Computed values

* tetragonal SrFeGe (space group P4/nmm, #129): r2SCAN meta-GGA field gradient Vzz (Sr) 2.05 ×10²¹ V/m², field gradient's asymmetry (Sr) 0.05, quadrupole coupling size (Sr) 15.1 MHz, highest NQR line (Sr) 2.52 MHz, field gradient Vzz (Fe) -0.51 ×10²¹ V/m², field gradient's asymmetry (Fe) 0.33
* Y2Ni2Pt5Zn (space group P4/mbm): r2SCAN meta-GGA field gradient Vzz (Zn) -3.84 ×10²¹ V/m², field gradient's asymmetry (Zn) 0.00, quadrupole coupling size (Zn) 11.3 MHz, highest NQR line (Zn) 3.40 MHz
* trigonal SrTiV2O8 (space group P-3m1, #164): r2SCAN meta-GGA field gradient Vzz (Sr) -10.8 ×10²¹ V/m², field gradient's asymmetry (Sr) 0.00, quadrupole coupling size (Sr) 79.5 MHz, highest NQR line (Sr) 13.2 MHz, field gradient Vzz (Ti) -2.15 ×10²¹ V/m², field gradient's asymmetry (Ti) 0.00
* trigonal Rb3NaMn2Br9 (space group P-3m1, #164): r2SCAN+U+rVV10 field gradient Vzz (Na) -0.13 ×10²¹ V/m², field gradient's asymmetry (Na) 0.00, quadrupole coupling size (Na) 0.334 MHz, highest NQR line (Na) 0.167 MHz, field gradient Vzz (Mn) 0.56 ×10²¹ V/m², field gradient's asymmetry (Mn) 0.00
* hexagonal Zr3Fe3GaGe2 (space group P-62m, #189): r2SCAN meta-GGA field gradient Vzz (Zr) 0.97 ×10²¹ V/m², field gradient's asymmetry (Zr) 0.05, quadrupole coupling size (Zr) 4.11 MHz, highest NQR line (Zr) 1.23 MHz, field gradient Vzz (Fe) -2.80 ×10²¹ V/m², field gradient's asymmetry (Fe) 0.88
* NaCa3Mg3FeSi8O24 (space group P2): r2SCAN+U field gradient Vzz (Na) 1.14 ×10²¹ V/m², field gradient's asymmetry (Na) 0.41, quadrupole coupling size (Na) 2.87 MHz, highest NQR line (Na) 1.48 MHz, field gradient Vzz (Fe) -2.10 ×10²¹ V/m², field gradient's asymmetry (Fe) 0.35
* TiVSi (space group Pnma): r2SCAN meta-GGA field gradient Vzz (Ti) 1.50 ×10²¹ V/m², field gradient's asymmetry (Ti) 0.04, quadrupole coupling size (Ti) 8.94 MHz, highest NQR line (Ti) 1.91 MHz, field gradient Vzz (V) -2.41 ×10²¹ V/m², field gradient's asymmetry (V) 0.07
* tetragonal Sc2WCo5B2 (space group P4/mbm, #127): r2SCAN meta-GGA field gradient Vzz (B) -0.15 ×10²¹ V/m², field gradient's asymmetry (B) 0.55, quadrupole coupling size (B) 0.144 MHz, highest NQR line (B) 0.075 MHz
* C12H32Br2CuO10 (space group P-1): r2SCAN+rVV10 field gradient Vzz (Cu) -6.13 ×10²¹ V/m², field gradient's asymmetry (Cu) 0.26, quadrupole coupling size (Cu) 32.6 MHz, highest NQR line (Cu) 16.5 MHz, field gradient Vzz (Br) 28.4 ×10²¹ V/m², field gradient's asymmetry (Br) 0.31
* Y4GaSe3 (space group Cmmm): r2SCAN meta-GGA field gradient Vzz (Ga) 3.38 ×10²¹ V/m², field gradient's asymmetry (Ga) 0.11, quadrupole coupling size (Ga) 14.0 MHz, highest NQR line (Ga) 7.01 MHz
* tetragonal CaAg4Au8 (space group I4/mmm, #139): r2SCAN meta-GGA field gradient Vzz (Ca) 0.39 ×10²¹ V/m², field gradient's asymmetry (Ca) 0.00, quadrupole coupling size (Ca) 0.384 MHz, highest NQR line (Ca) 0.082 MHz, field gradient Vzz (Ag) 6.42 ×10²¹ V/m², field gradient's asymmetry (Ag) 0.75
* tetragonal PdBiSb (space group P4/nmm, #129): r2SCAN+rVV10 field gradient Vzz (Pd) 0.54 ×10²¹ V/m², field gradient's asymmetry (Pd) 0.00, quadrupole coupling size (Pd) 8.58 MHz, highest NQR line (Pd) 2.57 MHz, field gradient Vzz (Bi) 17.6 ×10²¹ V/m², field gradient's asymmetry (Bi) 0.00